Ruddlesden-Popper Ba2ZrS4; B3LYP; volume of the unit cell (Z = 2) 405.6 Å³
Ag1 Al1 Ge1 Se4 (space group I-4, #82); DFT (PBEsol); unit cell volume 341.2 Å³; number of formula units Z 2; volume per atom 24.37 Å³
Cs1 I3 Rb2 (space group P-3m1, #164); PET-OMAD-S (machine-learned potential); conventional cell volume 304.5 Å³; number of formula units Z 1; volume per atom 50.75 Å³
Al3 As3 In1 Sb1 (space group P1, #1); HSE06 hybrid DFT; unit cell volume 411.7 Å³; number of formula units Z 2; volume per atom 25.73 Å³
Ni2ZnGaGe2 (space group R3m); DFT (PBEsol); volume of the unit cell (hexagonal axes) 263.5 Å³; number of formula units Z 3
F7 Ga1 Pb1 (space group Imma, #74); r2SCAN meta-GGA; unit cell volume 569.2 Å³; number of formula units Z 4
Fe1 O3 Se1 Ti2 (space group Cm, #8); DFT (PBEsol); volume of the conventional unit cell (14 atoms) 170.6 Å³
rhombohedral FeF3 (space group R-3c, #167); r2SCAN meta-GGA; unit cell volume (hexagonal axes, Z = 6) 299.3 Å³
B1 Pt2 (space group P63/mmc, #194); PET-MAD (a learned potential that was trained on r²SCAN), at its own relaxed structure and not DFT's; cell volume 77.10 Å³; number of atoms in the cell 6
Pb1 Se1 Sn1 Te1 (space group P4/mmm, #123); PET-MAD-S 1.6 (machine-learned potential); cell volume V 125.6 Å³; number of atoms in the cell 4; volume per atom 31.41 Å³
Cd1 Mg1 S2 (space group P4/mmm, #123); PET-OMat-S (machine-learned potential); unit cell volume 78.10 Å³; number of formula units Z 1
Fe2 Ga1 (space group P63/mmc, #194); r2SCAN meta-GGA; volume of the unit cell (Z = 2) 75.60 Å³
Ac1 Br3 (space group P63/m, #176); PET-OMat-S (machine-learned potential); unit-cell volume 277.2 Å³; number of formula units Z 2
As4 Ge1 Te7 (space group P-3m1, #164); optB86b-vdW; volume of the unit cell 332.2 Å³; number of atoms in the cell 12; volume per atom 27.68 Å³
Ca1 O3 Ti1 (space group P4mm, #99); DFT (PBEsol); unit cell volume 58.17 Å³; number of formula units Z 1; volume per atom 11.63 Å³
Cs1 H6 Ir1 Pb1 (space group P3m1, #156); optB88-vdW; cell volume V 140.2 Å³; number of formula units Z 1
Nb1 Pt8 (space group I4/mmm, #139); r2SCAN meta-GGA; unit cell volume (Z = 2) 278.3 Å³; volume per atom 15.46 Å³
C1 Ge4 Si2 Sn1 (space group Pm, #6); r²SCAN+SOC; unit cell volume 161.8 Å³; number of atoms in the cell 8
2H-BaCoO3 (space group P63/mmc); r²SCAN+U; conventional cell volume 132.4 Å³; number of formula units Z 2; volume per atom 13.24 Å³
N4 Ta2 Zr3 (space group P63/mmc, #194); DFT (PBEsol); unit cell volume (Z = 2) 220.5 Å³; volume per atom 12.25 Å³
Mn4 Si3 (space group Cmcm, #63); r2SCAN meta-GGA; volume of the conventional unit cell 321.7 Å³; number of atoms in the cell 28; volume per atom 11.49 Å³
La1 Mg8 O32 P8 Sr3 (space group P3, #143); PBE0; volume of the conventional unit cell 725.4 Å³; number of formula units Z 1
Sn2Cd3S2Se3 (space group R3m); r2SCAN meta-GGA; cell volume (hexagonal axes, 30 atoms) 707.8 Å³; volume per atom 23.59 Å³
vacancy-ordered double perovskite Rb2SnCl6; MACE-MPA-0 (machine-learned potential); volume of the conventional unit cell (36 atoms) 1135 Å³; volume per atom 31.52 Å³